r2SCAN+rVV10 shifted to the HSE06 gap predicts that K2PbUTe4 (space group P2/m) has a theoretical optical absorption onset relative to Eg of 0.42 eV, a direct absorption edge (α = 10 μm⁻¹) of 2.32 eV, a linear absorption coefficient (direct transitions, 589 nm) of 1.1 per μm and a theoretical maximum power conversion efficiency of a 0.5 μm thick solar cell from direct absorption of 18.0 %.

r2SCAN+U+rVV10 shifted to the HSE06 gap gives Fe2InBr6Cl2 (space group P1, triclinic) a theoretical optical absorption onset relative to Eg of 0.18 eV, a direct absorption edge (α = 10 μm⁻¹) of 2.88 eV, a linear absorption coefficient (direct transitions, 589 nm) of 0.20 per μm and a theoretical maximum power conversion efficiency of a 0.5 μm thick solar cell from direct absorption of 16.8 %.

r2SCAN+U shifted to the HSE06 gap gives Rb2ZnCo3F12 (space group P-1, triclinic) a theoretical optical absorption onset relative to Eg of 0.02 eV, a direct absorption edge (α = 10 μm⁻¹) of 2.75 eV, a linear absorption coefficient (direct transitions, 589 nm) of 0.00 per μm and a theoretical maximum power conversion efficiency of a 0.5 μm thick solar cell from direct absorption of 18.3 %.

r2SCAN shifted to the HSE06 gap+SOC predicts that CsKTlSb (space group Amm2, orthorhombic) has a theoretical optical absorption onset relative to Eg of 0.08 eV, a direct absorption edge (α = 10 μm⁻¹) of 1.31 eV, a linear absorption coefficient (direct transitions, 589 nm) of 23 per μm and a theoretical maximum power conversion efficiency of a 0.5 μm thick solar cell from direct absorption of 15.3 %.

r2SCAN+rVV10 shifted to the HSE06 gap predicts that AgNbCl6 (space group C2/m) has a theoretical optical absorption onset relative to Eg of 0.35 eV, a direct absorption edge (α = 10 μm⁻¹) of 2.77 eV, a linear absorption coefficient (direct transitions, 589 nm) of 0.00 per μm and a theoretical maximum power conversion efficiency of a 0.5 μm thick solar cell from direct absorption of 10.9 %.

r2SCAN shifted to the HSE06 gap predicts that Li5Nb6O18 (space group P1, triclinic) has a theoretical optical absorption onset relative to Eg of 0.09 eV, a direct absorption edge (α = 10 μm⁻¹) of 5.33 eV, a linear absorption coefficient (direct transitions, 589 nm) of 0.00 per μm and a theoretical maximum power conversion efficiency of a 0.5 μm thick solar cell from direct absorption of 14.3 %.

r2SCAN shifted to the HSE06 gap+SOC gives PbBiBS4 (space group P2_1, monoclinic) a theoretical optical absorption onset relative to Eg of 0.13 eV, a direct absorption edge (α = 10 μm⁻¹) of 2.70 eV, a linear absorption coefficient (direct transitions, 589 nm) of 0.00 per μm and a theoretical maximum power conversion efficiency of a 0.5 μm thick solar cell from direct absorption of 15.3 %.

r2SCAN+rVV10 shifted to the HSE06 gap predicts that Rb3Sc3HfSe8 (space group R-3m, rhombohedral) has a theoretical optical absorption onset relative to Eg of 0.79 eV, a direct absorption edge (α = 10 μm⁻¹) of 2.85 eV, a linear absorption coefficient (direct transitions, 589 nm) of 0.076 per μm and a theoretical maximum power conversion efficiency of a 0.5 μm thick solar cell from direct absorption of 10.9 %.

r2SCAN shifted to the HSE06 gap+SOC gives Bi3AlSe6 (space group Cmc2_1, orthorhombic) a theoretical optical absorption onset relative to Eg of 0.16 eV, a direct absorption edge (α = 10 μm⁻¹) of 1.41 eV, a linear absorption coefficient (direct transitions, 589 nm) of 49 per μm and a theoretical maximum power conversion efficiency of a 0.5 μm thick solar cell from direct absorption of 27.4 %.

r2SCAN shifted to the HSE06 gap+SOC gives Fr4BeBi2 (space group R-3m) a theoretical optical absorption onset relative to Eg of 0.76 eV, a direct absorption edge (α = 10 μm⁻¹) of 1.71 eV, a linear absorption coefficient (direct transitions, 589 nm) of 14 per μm and a theoretical maximum power conversion efficiency of a 0.5 μm thick solar cell from direct absorption of 9.8 %.

r2SCAN+rVV10 shifted to the HSE06 gap gives NaBiPaS4 (space group Imma, orthorhombic) a theoretical optical absorption onset relative to Eg of 0.14 eV, a direct absorption edge (α = 10 μm⁻¹) of 4.47 eV, a linear absorption coefficient (direct transitions, 589 nm) of 0.00 per μm and a theoretical maximum power conversion efficiency of a 0.5 μm thick solar cell from direct absorption of 14.1 %.

r2SCAN+U shifted to the HSE06 gap gives Mn2O3 (space group R-3) a theoretical optical absorption onset relative to Eg of 0.01 eV, a direct absorption edge (α = 10 μm⁻¹) of 2.49 eV, a linear absorption coefficient (direct transitions, 589 nm) of 0.00 per μm and a theoretical maximum power conversion efficiency of a 0.5 μm thick solar cell from direct absorption of 15.4 %.

r2SCAN+rVV10 shifted to the HSE06 gap predicts that AgScZrSe4 (space group Imma) has a theoretical optical absorption onset relative to Eg of 0.13 eV, a direct absorption edge (α = 10 μm⁻¹) of 2.23 eV, a linear absorption coefficient (direct transitions, 589 nm) of 7.0 per μm and a theoretical maximum power conversion efficiency of a 0.5 μm thick solar cell from direct absorption of 26.2 %.

r2SCAN+rVV10 shifted to the HSE06 gap predicts that PtBrCl3 (space group Cc, monoclinic) has a theoretical optical absorption onset relative to Eg of 0.12 eV, a direct absorption edge (α = 10 μm⁻¹) of 2.39 eV, a linear absorption coefficient (direct transitions, 589 nm) of 0.00 per μm and a theoretical maximum power conversion efficiency of a 0.5 μm thick solar cell from direct absorption of 15.8 %.

r2SCAN shifted to the HSE06 gap predicts that LiHgZn2F8 (space group Cmmm) has a theoretical optical absorption onset relative to Eg of 0.07 eV, a direct absorption edge (α = 10 μm⁻¹) of 1.77 eV and a theoretical maximum power conversion efficiency of a 0.5 μm thick solar cell from direct absorption of 28.3 %.

r2SCAN+rVV10 shifted to the HSE06 gap gives Cs2TiS3 (space group Cmcm, orthorhombic) a theoretical optical absorption onset relative to Eg of 0.00 eV, a direct absorption edge (α = 10 μm⁻¹) of 2.30 eV, a linear absorption coefficient (direct transitions, 589 nm) of 0.00 per μm and a theoretical maximum power conversion efficiency of a 0.5 μm thick solar cell from direct absorption of 17.8 %.